Compound; Symmetry; Theory; N(E_F) [per eV per atom]
Ca2Mg5Y; I4/mmm; DFT-r2SCAN; 0.70
Ti8CN2; C2/m; DFT-r2SCAN; 0.70
Ti4CoGe; P4/mcc; DFT-r2SCAN; 1.23
BaSn5; P6/mmm; DFT-r2SCAN; 0.48
AgRh3Zn4; P4/mmm; DFT-r2SCAN; 0.22
Ca2NiRhSi2; P-4m2; DFT-r2SCAN; 0.59
Sc4Bi3Te; Cmmm; r2SCAN+rVV10; 0.31
Ni3RhSc2Si4; P-4m2; DFT-r2SCAN; 0.40